Calculated properties

- Sn₄AuNi₃Y₂ (P4̄m2, No. 115): r²SCAN convex hull distance ΔE_hull 94 meV per atom, cohesive energy 4.37 eV per atom, density of states at the Fermi energy 0.42 per eV per atom, γ_band 9.8 mJ/(mol K²), density ρ 8.52 g/cm³, ΔEf with SOC -0.504 eV per atom
- AlGaPdRh (P4mm, No. 99): r²SCAN convex hull distance ΔE_hull 95 meV per atom, cohesive energy 4.81 eV per atom, density of states at the Fermi energy 0.32 per eV per atom, γ_band 3.04 mJ/(mol K²), density ρ 9.15 g/cm³
- Ba3Sc2O7 (I4/mmm): r²SCAN convex hull distance ΔE_hull 81 meV per atom, cohesive energy 5.86 eV per atom, density of states at the Fermi energy 0.63 per eV per atom, γ_band 17.9 mJ/(mol K²), density ρ 5.39 g/cm³
- Ir₂Ni₅Co₂ (P1̄, No. 2): r²SCAN convex hull distance ΔE_hull 43 meV per atom, cohesive energy 5.20 eV per atom, density of states at the Fermi energy 1.02 per eV per atom, γ_band 21.60 mJ/(mol K²), density ρ 12.68 g/cm³, ΔEf with SOC 0.017 eV per atom
- Co₁₄FeCr (P4/mmm, No. 123): r²SCAN convex hull distance ΔE_hull 84 meV per atom, cohesive energy 4.59 eV per atom, density of states at the Fermi energy 0.65 per eV per atom, γ_band 24.5 mJ/(mol K²), density ρ 8.78 g/cm³
- Pt₅Pd₅V₂ (C2/m, No. 12): r²SCAN convex hull distance ΔE_hull 1 meV per atom, cohesive energy 5.19 eV per atom, density of states at the Fermi energy 1.00 per eV per atom, γ_band 28.2 mJ/(mol K²), density ρ 15.11 g/cm³, ΔEf with SOC -0.331 eV per atom
- Ga₈Cu₃V₂ (I4̄3d, No. 220): r²SCAN convex hull distance ΔE_hull 0.0 meV per atom, cohesive energy 3.59 eV per atom, density of states at the Fermi energy 0.22 per eV per atom, γ_band 6.9 mJ/(mol K²), density ρ 7.06 g/cm³
- IrRhHf₂ (Cmcm, No. 63): r²SCAN convex hull distance ΔE_hull 43 meV per atom, cohesive energy 7.31 eV per atom, density of states at the Fermi energy 0.32 per eV per atom, γ_band 3.00 mJ/(mol K²), density ρ 15.33 g/cm³, ΔEf with SOC -0.987 eV per atom
- GdScZn4 (P6/mmm): r²SCAN convex hull distance ΔE_hull 0.0 meV per atom, cohesive energy 2.74 eV per atom, density of states at the Fermi energy 0.56 per eV per atom, γ_band 7.86 mJ/(mol K²), density ρ 6.82 g/cm³
- Co₂La₂Br (P6̄m2, No. 187): r²SCAN convex hull distance ΔE_hull 0.0 meV per atom, cohesive energy 4.46 eV per atom, density of states at the Fermi energy 0.58 per eV per atom, γ_band 6.85 mJ/(mol K²), density ρ 6.35 g/cm³
- HfTa4Nb5 (P4/mmm): r²SCAN convex hull distance ΔE_hull 37 meV per atom, cohesive energy 7.00 eV per atom, density of states at the Fermi energy 1.41 per eV per atom, γ_band 33.3 mJ/(mol K²), density ρ 12.32 g/cm³, ΔEf with SOC 0.030 eV per atom
- Sn₂IrSr (Cmcm, No. 63): r²SCAN convex hull distance ΔE_hull 0.0 meV per atom, cohesive energy 4.47 eV per atom, density of states at the Fermi energy 0.43 per eV per atom, γ_band 4.08 mJ/(mol K²), density ρ 8.82 g/cm³, ΔEf with SOC -0.598 eV per atom
- Al₃Ni₁₂As (P4/mmm, No. 123): r²SCAN convex hull distance ΔE_hull 13 meV per atom, cohesive energy 4.70 eV per atom, density of states at the Fermi energy 0.50 per eV per atom, γ_band 19.0 mJ/(mol K²), density ρ 8.11 g/cm³
- ZnRhLa₃ (C2/m, No. 12): r²SCAN convex hull distance ΔE_hull 49 meV per atom, cohesive energy 4.20 eV per atom, density of states at the Fermi energy 0.71 per eV per atom, γ_band 8.35 mJ/(mol K²), density ρ 6.91 g/cm³
- Rb4CaF5 (I4/m): r²SCAN convex hull distance ΔE_hull 41 meV per atom, cohesive energy 3.91 eV per atom, density of states at the Fermi energy 0.12 per eV per atom, γ_band 2.8 mJ/(mol K²), density ρ 3.13 g/cm³
- Ce2CuMnS5 (Cmc21): r²SCAN convex hull distance ΔE_hull 36 meV per atom, cohesive energy 4.96 eV per atom, density of states at the Fermi energy 0.91 per eV per atom, γ_band 19.35 mJ/(mol K²), density ρ 5.17 g/cm³